Crystal & Symmetry & Functional & Result \\
\hline
ZrV2Ni4As4 & Pm & DFT (r2SCAN) & Drude plasma frequency 1.16 eV; root-mean-square Fermi velocity 1.45 ×10⁵ m/s; interconnect figure of merit ρλ 58.5 ×10⁻¹⁶ Ω m²; minimum plasma energy ħω_p 0.57 eV; ħω_p (max) 1.48 eV; ρλ product along the best axis 38.4 ×10⁻¹⁶ Ω m² \\
Al$_5$MnZr & P4/mmm & DFT (r2SCAN) & Drude plasma frequency 2.81 eV; root-mean-square Fermi velocity 4.12 ×10⁵ m/s; interconnect figure of merit ρλ 27.7 ×10⁻¹⁶ Ω m²; minimum plasma energy ħω_p 2.27 eV; ħω_p (max) 3.67 eV; ρλ product along the best axis 17.3 ×10⁻¹⁶ Ω m² \\
PrCr2Si2C & P4/mmm & DFT (r2SCAN) & Drude plasma frequency 2.23 eV; root-mean-square Fermi velocity 2.50 ×10⁵ m/s; interconnect figure of merit ρλ 28.6 ×10⁻¹⁶ Ω m²; minimum plasma energy ħω_p 2.08 eV; ħω_p (max) 2.30 eV; ρλ product along the best axis 25.0 ×10⁻¹⁶ Ω m² \\
TaMnB4 & P6/mmm & DFT (r2SCAN) & Drude plasma frequency 5.85 eV; root-mean-square Fermi velocity 6.37 ×10⁵ m/s; interconnect figure of merit ρλ 9.61 ×10⁻¹⁶ Ω m²; minimum plasma energy ħω_p 5.71 eV; ħω_p (max) 5.92 eV; ρλ product along the best axis 9.41 ×10⁻¹⁶ Ω m² \\
MnPd$_6$Zn$_5$ & Cmmm & DFT (r2SCAN) & Drude plasma frequency 5.06 eV; root-mean-square Fermi velocity 8.29 ×10⁵ m/s; interconnect figure of merit ρλ 16.8 ×10⁻¹⁶ Ω m²; minimum plasma energy ħω_p 3.30 eV; ħω_p (max) 6.42 eV; ρλ product along the best axis 11.0 ×10⁻¹⁶ Ω m² \\
AuCd$_2$LaPt & I4mm & DFT (r2SCAN) & Drude plasma frequency 4.68 eV; root-mean-square Fermi velocity 6.16 ×10⁵ m/s; interconnect figure of merit ρλ 14.5 ×10⁻¹⁶ Ω m²; minimum plasma energy ħω_p 4.54 eV; ħω_p (max) 4.75 eV; ρλ product along the best axis 13.8 ×10⁻¹⁶ Ω m² \\
As$_2$BaPt$_2$ & P2$_1$/m & DFT (r2SCAN) & Drude plasma frequency 3.95 eV; root-mean-square Fermi velocity 4.84 ×10⁵ m/s; interconnect figure of merit ρλ 17.0 ×10⁻¹⁶ Ω m²; minimum plasma energy ħω_p 2.25 eV; ħω_p (max) 4.69 eV; ρλ product along the best axis 12.2 ×10⁻¹⁶ Ω m² \\
AgIrY$_4$ & F$\bar{4}$3m & DFT (r2SCAN) & Drude plasma frequency 1.29 eV; root-mean-square Fermi velocity 1.40 ×10⁵ m/s; interconnect figure of merit ρλ 46.2 ×10⁻¹⁶ Ω m² \\
Ni6Sn2P & P-62m & DFT (r2SCAN) & Drude plasma frequency 3.72 eV; root-mean-square Fermi velocity 5.47 ×10⁵ m/s; interconnect figure of merit ρλ 20.2 ×10⁻¹⁶ Ω m²; minimum plasma energy ħω_p 3.55 eV; ħω_p (max) 3.80 eV; ρλ product along the best axis 18.6 ×10⁻¹⁶ Ω m² \\
As$_3$C$_3$Hf$_2$Nb$_4$ & C2/c & DFT (r2SCAN) & Drude plasma frequency 3.07 eV; root-mean-square Fermi velocity 4.69 ×10⁵ m/s; interconnect figure of merit ρλ 25.7 ×10⁻¹⁶ Ω m²; minimum plasma energy ħω_p 2.83 eV; ħω_p (max) 3.20 eV; ρλ product along the best axis 23.3 ×10⁻¹⁶ Ω m² \\
Al$_2$InLa$_2$ & P4/mbm & DFT (r2SCAN) & Drude plasma frequency 2.73 eV; root-mean-square Fermi velocity 2.84 ×10⁵ m/s; interconnect figure of merit ρλ 21.4 ×10⁻¹⁶ Ω m²; minimum plasma energy ħω_p 2.56 eV; ħω_p (max) 2.80 eV; ρλ product along the best axis 20.6 ×10⁻¹⁶ Ω m² \\
Nb$_4$Ta$_3$W$_4$ & C2/m & DFT (r2SCAN) & Drude plasma frequency 6.02 eV; root-mean-square Fermi velocity 5.11 ×10⁵ m/s; interconnect figure of merit ρλ 7.89 ×10⁻¹⁶ Ω m²; minimum plasma energy ħω_p 5.81 eV; ħω_p (max) 6.25 eV; ρλ product along the best axis 7.25 ×10⁻¹⁶ Ω m² \\